Simulation summary

Fe7Sb10O18Br8 (P-1) was studied in r²SCAN+U+rVV10, where its electron effective mass at 6° from the b axis equals 0.72 m_e, its effective mass m_n* for electrons 20° away from the a axis equals 3.7 m_e and its electron effective mass in a direction tilted 2 degrees from the perpendicular to the ab plane equals 40 m_e.
Within HSEsol, the (100) surface of BaAg2BiAs (P4/nmm) (7.0 Å film) is found to have a vacuum work function of 4.33 eV.
Within DFT (PBEsol), tetragonal Cu₂InO₄ (copper indium oxide) (I4₁/a, No. 88) (remark: doubtful) is found to have a bulk modulus K of 171 GPa.
Within r²SCAN with HSE06 band edges, Cl on O's site in BiVO4 (Pbcn) (site 8d at 0.15 0.31 0.04) (remark: further charges may be stable) is found to have a charge-state transition level (+/0) referenced to the VBM of 2.56 eV and a charge-state transition level (+/0) under the CBM of 1.17 eV.
Within DFT (r2SCAN), tetragonal intermetallic Nb₂NiRh (I4/mmm, No. 139) is found to have a hyperbolic bandwidth of 0.00 eV and an average interband contribution to Im(ε) in the 800–2500 nm range of 46.
hexagonal Ba₄Al₃Si₅ (barium aluminum silicide) (P6̄m2, No. 187) was studied in DFT (r2SCAN) (remark: metallic, and in good metals electrons carry most of the heat), where its B/G ratio equals 1.36, its longitudinal elastic wave velocity (v_l) equals 5.09 km s⁻¹, its transverse speed of sound equals 3.10 km s⁻¹, its Debye velocity equals 3.42 km s⁻¹, its Debye temperature equals 339 K and its minimal lattice thermal conductivity (k_min) equals 0.69 W/m-K.
Barium on the cesium site in monoclinic Cs₂Ac₂ZrSe₆ (cesium actinium zirconium selenide) (C2/m, No. 12) was studied in r²SCAN+rVV10 with HSE06 band edges (remark: further charges may be stable), where its number of unpaired electrons in the +1 charge state equals 0.00 and its number of unpaired electrons in the 0 charge state equals 1.
Within DFT (r2SCAN), orthorhombic intermetallic Ni₅Pt₆Zn (Immm, No. 71) is found to have a DOS at E_F of 0.80 per eV per atom.
Within MACE-MPA-0 (machine-learned potential), CaCdO2 (P3121) is found to have a lowest ω_opt(Γ) (< 0 if imaginary) of 56.02 1/cm.
monoclinic intermetallic La₃Rh₃Ga₈ (C2/m, No. 12) was studied in DFT (r2SCAN), where its mean La Bader volume equals 21.2 Å^3, its mean Rh Bader volume equals 21.4 Å^3 and its mean Ga Bader volume equals 17.7 Å^3.
amorphous 94.7HfO₂–5.3Y₂O₃ (mol%) was studied in r²SCAN+rVV10 (remark: a learned potential made the glass), where its Cahill-Pohl minimum thermal conductivity at 300 K equals 0.94 W/m-K, its glass-limit thermal conductivity from Cahill's formula for T ≫ Θ_D equals 1.0 W/m-K, its longitudinal sound velocity v_l equals 4.84 km s⁻¹ and its transverse sound velocity equals 2.55 km s⁻¹.
Within r²SCAN+rVV10 with HSE06 band edges, a missing strontium atom in monoclinic AlSr₂GeP (P2₁/m, No. 11) (site 2e at 0.18 0.25 0.4, in the growth that favours it most) is found to have a ΔH_f (E_F = E_VBM + E_g/2) of 3.17 eV.